Calculations on K₅PaF₉ (No. 36) with r2SCAN meta-GGA yield an average net Bader charge per K atom of 0.89 e, an average net Bader charge per Pa atom of 2.91 e and an average net Bader charge per F atom of -0.82 e. With r2SCAN meta-GGA, we obtain for SrAu2InGa (I-4m2) an average net Bader charge per Sr atom of 1.46 e, an average net Bader charge per Au atom of -1.09 e, an average net Bader charge per In atom of 0.46 e and an average net Bader charge per Ga atom of 0.26 e. With r²SCAN+rVV10, we obtain for BePH3 (C2) an average net Bader charge per Be atom of 1.62 e, an average net Bader charge per P atom of 0.21 e and an average net Bader charge per H atom of -0.61 e. Calculations on HfZrTiNiPd₃As₄ (No. 6) with r2SCAN meta-GGA yield an average net Bader charge per Hf atom of 1.78 e, an average net Bader charge per Zr atom of 1.62 e, an average net Bader charge per Ti atom of 1.44 e, an average net Bader charge per Ni atom of -0.15 e, an average net Bader charge per Pd atom of -0.45 e and an average net Bader charge per As atom of -0.83 e. With r²SCAN+U, we obtain for Zn₃Fe₃(AsO₄)₄ (No. 14) an average net Bader charge per Zn atom of 1.42 e, an average net Bader charge per Fe atom of 1.51 e, an average net Bader charge per As atom of 2.83 e and an average net Bader charge per O atom of -1.26 e. Calculations on K3CaNp2O9 (P3m1) with r²SCAN+U yield an average net Bader charge per K atom of 0.86 e, an average net Bader charge per Ca atom of 1.61 e, an average net Bader charge per Np atom of 2.87 e and an average net Bader charge per O atom of -1.10 e. With r2SCAN meta-GGA, we obtain for Na₂CaP₄O₁₂ (No. 125) an average net Bader charge per Na atom of 0.90 e, an average net Bader charge per Ca atom of 1.70 e, an average net Bader charge per P atom of 3.86 e and an average net Bader charge per O atom of -1.58 e. Calculations on Ir₃PtCu₂B₃ (No. 38) with r2SCAN meta-GGA yield an average net Bader charge per Ir atom of -0.28 e, an average net Bader charge per Pt atom of -0.43 e, an average net Bader charge per Cu atom of 0.18 e and an average net Bader charge per B atom of 0.30 e. With r2SCAN meta-GGA, we obtain for Ni₇Al₁₂ (No. 2) an average net Bader charge per Ni atom of -2.63 e and an average net Bader charge per Al atom of 1.53 e. With r2SCAN meta-GGA, we obtain for Sr₂MgIr₃Sn₄ (No. 115) an average net Bader charge per Sr atom of 1.41 e, an average net Bader charge per Mg atom of 1.53 e, an average net Bader charge per Ir atom of -1.49 e and an average net Bader charge per Sn atom of 0.03 e. With r²SCAN+U, we obtain for RbMnW₂O₈ (No. 12) an average net Bader charge per Rb atom of 0.90 e, an average net Bader charge per Mn atom of 1.99 e, an average net Bader charge per W atom of 3.01 e and an average net Bader charge per O atom of -1.11 e. Calculations on LiBi(CO₃)₂ (No. 148) with r2SCAN meta-GGA yield an average net Bader charge per Li atom of 0.92 e, an average net Bader charge per Bi atom of 2.10 e, an average net Bader charge per C atom of 2.36 e and an average net Bader charge per O atom of -1.29 e. With r²SCAN+U, we obtain for Cu3ZnCr4O12 (Im-3) an average net Bader charge per Cu atom of 1.25 e, an average net Bader charge per Zn atom of 1.39 e, an average net Bader charge per Cr atom of 1.99 e and an average net Bader charge per O atom of -1.09 e. Calculations on MnNiP (P21/m) with r2SCAN meta-GGA yield an average net Bader charge per Mn atom of 0.93 e, an average net Bader charge per Ni atom of -0.01 e and an average net Bader charge per P atom of -0.92 e. With r²SCAN+rVV10, we obtain for MgCdSeS (R3m) an average net Bader charge per Mg atom of 1.67 e, an average net Bader charge per Cd atom of 0.82 e, an average net Bader charge per Se atom of -1.01 e and an average net Bader charge per S atom of -1.48 e. With r²SCAN+U, we obtain for Ba3Fe2O5Br2 (I213) an average net Bader charge per Ba atom of 1.58 e, an average net Bader charge per Fe atom of 1.75 e, an average net Bader charge per O atom of -1.34 e and an average net Bader charge per Br atom of -0.79 e.